First-principles data

r2SCAN predicts that AgZn2Al (Pmmm) has a field gradient Vzz (Al) of -1.48 ×10²¹ V/m², a field gradient's asymmetry (Al) of 0.55, a quadrupole coupling size (Al) of 5.26 MHz and a highest NQR line (Al) of 1.50 MHz. r2SCAN gives IrRu3La2 (R-3m) a field gradient Vzz (La) of -1.96 ×10²¹ V/m², a field gradient's asymmetry (La) of 0.00, a quadrupole coupling size (La) of 9.76 MHz, a highest NQR line (La) of 2.09 MHz and a field gradient Vzz (Ru) of -7.14 ×10²¹ V/m². r2SCAN gives IrMgLiO4 (Imma) a field gradient Vzz (Li) of 0.028 ×10²¹ V/m², a quadrupole coupling size (Li) of 0.027 MHz, a highest NQR line (Li) of 0.014 MHz, a field gradient Vzz (Mg) of -0.59 ×10²¹ V/m² and a field gradient's asymmetry (Mg) of 0.84. r2SCAN gives Pd2NbMg (P4/mmm) a field gradient Vzz (Mg) of 0.05 ×10²¹ V/m², a field gradient's asymmetry (Mg) of 0.00, a quadrupole coupling size (Mg) of 0.261 MHz, a highest NQR line (Mg) of 0.078 MHz, a field gradient Vzz (Nb) of -0.18 ×10²¹ V/m² and a field gradient's asymmetry (Nb) of 0.00. r2SCAN gives Ac2CN2S2 (C2/m) a field gradient Vzz (Ac) of -6.17 ×10²¹ V/m², a field gradient's asymmetry (Ac) of 0.42, a field gradient Vzz (C) of -4.24 ×10²¹ V/m², a field gradient's asymmetry (C) of 0.01, a field gradient Vzz (N) of 1.21 ×10²¹ V/m² and a field gradient's asymmetry (N) of 0.08. r2SCAN gives Ga3Ag2Mg4 (C2/m) a field gradient Vzz (Ag) of -1.61 ×10²¹ V/m² and a field gradient's asymmetry (Ag) of 0.89. r2SCAN predicts that Ru4V3Mg (P4/mmm) has a field gradient Vzz (Mg) of 0.07 ×10²¹ V/m², a field gradient's asymmetry (Mg) of 0.00, a quadrupole coupling size (Mg) of 0.354 MHz and a highest NQR line (Mg) of 0.106 MHz. r2SCAN predicts that Rh6NbHf (P4/mmm) has a field gradient Vzz (Hf) of 1.27 ×10²¹ V/m², a field gradient's asymmetry (Hf) of 0.00, a quadrupole coupling size (Hf) of 104 MHz, a highest NQR line (Hf) of 22.2 MHz, a field gradient Vzz (Nb) of -0.36 ×10²¹ V/m² and a field gradient's asymmetry (Nb) of 0.00. r2SCAN predicts that CoMnTa (Imma) has a field gradient Vzz (Ta) of -4.35 ×10²¹ V/m², a field gradient's asymmetry (Ta) of 0.45, a quadrupole coupling size (Ta) of 333 MHz, a highest NQR line (Ta) of 69.9 MHz, a field gradient Vzz (Mn) of -2.38 ×10²¹ V/m² and a field gradient's asymmetry (Mn) of 0.31. r2SCAN gives FeNi2Ir3 (C2/m) a field gradient Vzz (Fe) of -3.65 ×10²¹ V/m², a field gradient's asymmetry (Fe) of 0.98, a field gradient Vzz (Ni) of -1.20 ×10²¹ V/m², a field gradient's asymmetry (Ni) of 0.17, a quadrupole coupling size (Ni) of 4.70 MHz and a highest NQR line (Ni) of 2.36 MHz. r2SCAN gives In2Ca5Ge (I4/mcm) a field gradient Vzz (In) of -5.47 ×10²¹ V/m², a field gradient's asymmetry (In) of 0.57, a quadrupole coupling size (In) of 102 MHz and a highest NQR line (In) of 16.6 MHz. r²SCAN+rVV10 predicts that ScYLaTe3 (P21/m) has a field gradient Vzz (La) of 6.66 ×10²¹ V/m², a field gradient's asymmetry (La) of 0.22, a quadrupole coupling size (La) of 33.2 MHz, a highest NQR line (La) of 7.07 MHz, a field gradient Vzz (Y) of 1.11 ×10²¹ V/m² and a field gradient's asymmetry (Y) of 0.02. r2SCAN predicts that InTi3O (Imma) has a field gradient Vzz (In) of -6.48 ×10²¹ V/m², a field gradient's asymmetry (In) of 0.75, a quadrupole coupling size (In) of 121 MHz, a highest NQR line (In) of 19.2 MHz, a field gradient Vzz (O) of 0.70 ×10²¹ V/m² and a field gradient's asymmetry (O) of 0.58. r2SCAN gives Pt5TiSi (P4/mmm) a field gradient Vzz (Ti) of 0.43 ×10²¹ V/m², a field gradient's asymmetry (Ti) of 0.00, a quadrupole coupling size (Ti) of 2.57 MHz, a highest NQR line (Ti) of 0.550 MHz and a field gradient's asymmetry (Si) of 0.00. r2SCAN predicts that InCo5Mg2B2 (P4/mbm) has a field gradient Vzz (Mg) of 0.33 ×10²¹ V/m², a field gradient's asymmetry (Mg) of 0.53, a quadrupole coupling size (Mg) of 1.57 MHz, a highest NQR line (Mg) of 0.448 MHz, a field gradient Vzz (In) of 3.97 ×10²¹ V/m² and a field gradient's asymmetry (In) of 0.00. r2SCAN gives filled skutterudite Os4LaP12 a field gradient Vzz (La) of 0.00 ×10²¹ V/m², a field gradient Vzz (P) of -5.75 ×10²¹ V/m² and a field gradient's asymmetry (P) of 0.56. r2SCAN predicts that Ti2NbSi6 (C222) has a field gradient Vzz (Ti) of 1.34 ×10²¹ V/m², a field gradient's asymmetry (Ti) of 0.72, a quadrupole coupling size (Ti) of 7.99 MHz, a highest NQR line (Ti) of 1.62 MHz, a field gradient Vzz (Nb) of -1.21 ×10²¹ V/m² and a field gradient's asymmetry (Nb) of 0.69. r2SCAN gives Pt4Pd3W2 (C2/m) a field gradient Vzz (W) of 6.64 ×10²¹ V/m² and a field gradient's asymmetry (W) of 0.42. r2SCAN gives Mo2Ti4Ge3C3 (C2/c) a field gradient Vzz (Mo) of 1.34 ×10²¹ V/m², a field gradient's asymmetry (Mo) of 0.48, a quadrupole coupling size (Mo) of 0.711 MHz and a highest NQR line (Mo) of 0.205 MHz. r2SCAN gives Bi2Pt7RhSb2 (I4/mmm) a field gradient Vzz (Sb) of -20.1 ×10²¹ V/m², a field gradient's asymmetry (Sb) of 0.00, a quadrupole coupling size (Sb) of 264 MHz and a highest NQR line (Sb) of 79.2 MHz. r²SCAN+U predicts that V2FeO6 (C2/m) has a field gradient Vzz (Fe) of 12.1 ×10²¹ V/m², a field gradient's asymmetry (Fe) of 0.42, a field gradient Vzz (V) of 4.94 ×10²¹ V/m², a field gradient's asymmetry (V) of 0.54, a quadrupole coupling size (V) of 6.21 MHz and a highest NQR line (V) of 1.29 MHz. r2SCAN predicts that Zr3Cu4P2 (P-62m) has a field gradient Vzz (Zr) of 2.01 ×10²¹ V/m², a field gradient's asymmetry (Zr) of 0.66, a quadrupole coupling size (Zr) of 8.57 MHz, a highest NQR line (Zr) of 2.40 MHz, a field gradient Vzz (P) of -2.58 ×10²¹ V/m² and a field gradient's asymmetry (P) of 0.00. r2SCAN predicts that Pd3TiLa2As4 (P-4m2) has a field gradient Vzz (La) of 0.15 ×10²¹ V/m², a field gradient's asymmetry (La) of 0.01, a quadrupole coupling size (La) of 0.728 MHz, a highest NQR line (La) of 0.156 MHz, a field gradient Vzz (Ti) of -1.53 ×10²¹ V/m² and a field gradient's asymmetry (Ti) of 0.00. r2SCAN predicts that DyRuSi (Pnma) has a field gradient Vzz (Ru) of 7.19 ×10²¹ V/m², a field gradient's asymmetry (Ru) of 0.15, a quadrupole coupling size (Ru) of 80.0 MHz, a highest NQR line (Ru) of 23.9 MHz, a field gradient Vzz (Si) of 2.16 ×10²¹ V/m² and a field gradient's asymmetry (Si) of 0.51. r²SCAN+rVV10 predicts that RbNa2InBr4 (P2/m) has a field gradient Vzz (Rb) of -3.16 ×10²¹ V/m², a field gradient's asymmetry (Rb) of 0.23, a quadrupole coupling size (Rb) of 10.2 MHz, a highest NQR line (Rb) of 5.14 MHz, a field gradient Vzz (In) of -1.78 ×10²¹ V/m² and a field gradient's asymmetry (In) of 0.10. r²SCAN+rVV10 predicts that Rb2ZnGeS4 (Fddd) has a field gradient Vzz (S) of 12.3 ×10²¹ V/m², a field gradient's asymmetry (S) of 0.74, a quadrupole coupling size (S) of 20.6 MHz and a highest NQR line (S) of 11.2 MHz. r2SCAN predicts that Zr4InAl (C2/m) has a field gradient Vzz (In) of 13.6 ×10²¹ V/m², a field gradient's asymmetry (In) of 0.31, a quadrupole coupling size (In) of 254 MHz, a highest NQR line (In) of 42.1 MHz, a field gradient Vzz (Al) of 2.18 ×10²¹ V/m² and a field gradient's asymmetry (Al) of 0.82. r²SCAN+rVV10 predicts that zirconium tritelluride (Cmcm) has a field gradient Vzz (Zr) of 1.14 ×10²¹ V/m², a field gradient's asymmetry (Zr) of 0.62, a quadrupole coupling size (Zr) of 4.85 MHz and a highest NQR line (Zr) of 1.37 MHz. r2SCAN gives Pt2Mo-type Ni2Mo a field gradient Vzz (Mo) of -1.56 ×10²¹ V/m², a field gradient's asymmetry (Mo) of 0.62, a quadrupole coupling size (Mo) of 0.832 MHz, a highest NQR line (Mo) of 0.234 MHz, a field gradient Vzz (Ni) of 3.13 ×10²¹ V/m² and a field gradient's asymmetry (Ni) of 0.85. r2SCAN gives Rh2ZrSr (P4/mmm) a field gradient Vzz (Sr) of -8.76 ×10²¹ V/m², a field gradient's asymmetry (Sr) of 0.00, a quadrupole coupling size (Sr) of 64.6 MHz, a highest NQR line (Sr) of 10.8 MHz, a field gradient Vzz (Zr) of 1.30 ×10²¹ V/m² and a field gradient's asymmetry (Zr) of 0.00. r2SCAN gives AlCuPd2 (I4/mmm) a field gradient Vzz (Pd) of 4.95 ×10²¹ V/m², a field gradient's asymmetry (Pd) of 0.00, a quadrupole coupling size (Pd) of 79.0 MHz, a highest NQR line (Pd) of 23.7 MHz, a field gradient Vzz (Cu) of -1.84 ×10²¹ V/m² and a field gradient's asymmetry (Cu) of 0.00. r²SCAN+rVV10 predicts that C3H14N2O11S2U (P2/c) has a field gradient Vzz (S) of -2.03 ×10²¹ V/m², a field gradient's asymmetry (S) of 0.74, a quadrupole coupling size (S) of 3.41 MHz and a highest NQR line (S) of 1.86 MHz.